First-principles data

* orthorhombic Co13Ir4B2 (Cmmm, orthorhombic): r2SCAN meta-GGA cell volume 430.5 Å³, number of atoms in the cell 38